Computed values

Formula & Space group & System & Method & Remark & Result \\
\hline
CuIn5S8 & C2 & - & r²SCAN & - & elastic tensor component C$_{11}$ 69.7 GPa; elastic tensor component C$_{12}$ 28.3 GPa; elastic tensor component C$_{13}$ 8.7 GPa; elastic tensor component C$_{22}$ 50.8 GPa; elastic tensor component C$_{23}$ 27.3 GPa; elastic tensor component C$_{33}$ 69.5 GPa \\
Mn7As3 & I4/mmm & - & r2SCAN+rVV10 & - & calculated density 6.99 g/cc; formation energy with respect to competing phases 38 meV atom⁻¹; E$_{coh}$ 3.65 eV atom⁻¹; electronic DOS g(E$_F$) 0.29 per eV per atom \\
orthorhombic PbCaTe$_2$ & #65 & - & PET-OMat-S (machine-learned potential) & - & volume 34.2 Å3/atom \\
orthorhombic CuBi$_2$KS$_4$ & #36 & - & r²SCAN & - & specific heat at constant volume at 298 K 0.293 J/g·K \\
orthorhombic Ge$_2$Te$_2$S & #36 & - & r2SCAN+rVV10 & - & abs. cross section per particle volume (small sphere in water, 400–700 nm) 11 μm²/μm³; abs. cross section per particle volume (small sphere in water, 700–1350 nm) 7.3 μm²/μm³ \\
cubic CdNi$_4$Pr & #216 & - & r²SCAN & - & density of electronic states at ε$_F$ 0.46 per eV per atom \\
monoclinic tritin octafluoride & #14 & holes & HSE06 + SOC & - & highest power factor normalised by the relaxation time at 300 K 10 ×10¹⁰ W/(m K² s); highest power factor normalised by the relaxation time at 600 K 17 ×10¹⁰ W/(m K² s); highest power factor normalised by the relaxation time at 900 K 20 ×10¹⁰ W/(m K² s) \\
Li2HgSiSe2Te2 & Fmm2 & +3.6% shear strain between [010] and [100] & HSE & - & computed minimum direct band gap 1.357 eV; total energy per atom referenced to zero strain 1.048 meV atom⁻¹; shear stress τ 0.343 GPa \\
trigonal Cu$_7$Si$_2$ & #164 & - & r²SCAN & - & mean Bader charge on copper atoms -0.02 e; mean Bader charge on silicon atoms 0.05 e \\
monoclinic Mo$_2$BaTeO$_9$(001) & #4 & O termination above Te, from the bulk band edges & r²SCAN & - & surface electron affinity (EA) 4.99 eV \\
Fe11Ni9Si12 & Amm2 & - & r²SCAN & - & E$_f$ -0.35 eV atom⁻¹ \\
KEr₂CuSe₄ & Cmcm & - & r²SCAN & 4f levels left out & hydrostatic pressure coefficient of the energy gap -38.2 meV/GPa; computed dE_g/d ln V 1.93 eV; computed volume deformation potential of the minimum direct band gap 1.35 eV; bulk modulus under hydrostatic loading 50.6 GPa \\
TlBaVS4 & P21/m & - & r2SCAN+rVV10 & - & mean Bader charge on thallium atoms 0.69 e; mean Bader charge on barium atoms 1.49 e; mean Bader charge on vanadium atoms 1.58 e; mean Bader charge on sulfur atoms -0.94 e \\
rhombohedral Al$_4$BAs$_5$ & #160 & - & revPBE0 & - & computed electronic band gap 1.81 eV \\
tetragonal CuNa$_2$AsS$_4$ & #121 & - & HSEsol & - & wavenumber of the lowest-lying optical phonon at the Brillouin zone centre (negative if imaginary) 71.81 1/cm \\
tetragonal ZnCuLaSi$_2$ & #119 & - & r²SCAN & - & EFG V$_{zz}$ (La) 4.26 ×10²¹ V/m²; η$_Q$(La) 0.00; abs(C$_Q$) for La 21.2 MHz; position of the highest-frequency peak in the lanthanum NQR spectrum 4.54 MHz; EFG V$_{zz}$ (Cu) -1.96 ×10²¹ V/m²; η$_Q$(Cu) 0.00 \\
rhombohedral InYS$_2$ & #160 & - & HSE06 + SOC & - & intrinsic Seebeck coefficient along the a axis at 900 K 63 μV/K; intrinsic c-axis thermopower at 900 K 728 μV/K \\
tetragonal RuAlO$_4$ & #109 & - & HSE & - & largest site-resolved magnetic moment 1.52 μ_B; magnetization 0.00 T \\
Rb2CeU3O12 & R-3m & - & r²SCAN & - & avg. Bader vol. (Rb) 31.7 Å^3; avg. Bader vol. (Ce) 16.0 Å^3; avg. Bader vol. (U) 14.3 Å^3; avg. Bader vol. (O) 17.8 Å^3 \\
orthorhombic PbRbIF$_2$ & #63 & - & r²SCAN & - & shortest Pb–F bond length 2.37 Å; shortest Rb–F bond length 2.79 Å; shortest Rb–I bond length 3.61 Å \\
tetragonal Pd$_8$Te & #139 & +2.25% uniaxial strain along [110], other dimensions held & GFN1-xTB (tight binding) & - & total energy per atom referenced to zero strain 4.817 meV atom⁻¹; uniaxial stress σ (positive in tension) 3.599 GPa \\
CoGa2TeO8 & Cmmm & - & r2SCAN+U shifted to the HSE06 gap & - & a-axis refractive index at 589 nm 2.79; RI at 589 nm (along b) 2.21; refractive index n in the crystallographic c direction at λ = 589 nm 2.43 \\
SrSiSn3 & Fmm2 & on the lattice of SrAlSn3 & r²SCAN & doubtful & near-Fermi-level density of states (DOS, window half-width ≈ 0.2 eV) 0.377 states/eV per atom \\
trigonal VAgLiF$_6$ & #149 & - & GGA-PBEsol & - & total magnetic moment per atom 0.11 μB/atom \\
chalcopyrite-type zinc germanium phosphide & - & Ge$_{\mathrm{Zn}}$ & DD-RSH-CAM & - & (+2/+1) double donor level above the valence band 1.20 eV; (+2/+1) double donor level below the conduction band 0.70 eV; (+1/0) donor level above the valence band 1.45 eV; (+1/0) donor level below the conduction band 0.45 eV \\
orthorhombic LaSb$_3$O$_9$ & #63 & at 300 K & r²SCAN & - & phononic part of the thermal conductivity 7.1 W/m-K; κ$_{lat}$ without phonon-isotope scattering 7.1 W/m-K; lattice thermal conductivity at a grain size of 100 nm 4.7 W/m-K; lattice thermal diffusivity 3.1 mm²/s; C$_V$/V 2.31 MJ/(m³ K); heat-capacity-weighted anharmonic phonon linewidth as a percentage of frequency 1.3 \\
monoclinic ReRb$_3$O$_5$ & #14 & - & r2SCAN0 & - & computed electronic band gap 5.26 eV \\
monoclinic Zn$_3$Ti$_7$ & #12 & - & r²SCAN & - & elastic tensor component C$_{46}$ -1.9 GPa \\
tetragonal NbZr & #129 & - & r²SCAN & - & avg. Bader vol. (Zr) 20.2 Å^3; avg. Bader vol. (Nb) 21.0 Å^3 \\
hexagonal NiCo$_5$Ir$_4$ & #187 & - & DFT-LDA & - & near-Fermi-level density of states (DOS, window half-width ≈ 0.2 eV) 1.091 states/eV per atom; spin polarization ratio near the Fermi energy -22.33 %; largest atomic spin magnetic moment 1.732 μ_B \\
monoclinic barium tellurate(001) & #14 & O termination above Ba & r²SCAN & - & isotropic part of the surface stress tensor (positive for tension) 1.1 N/m \\
hexagonal In$_4$Mg$_6$La & #187 & - & r²SCAN & - & wavelength of the reflectance dip 580 nm; dip reflectivity R$_{dip}$ 65 % \\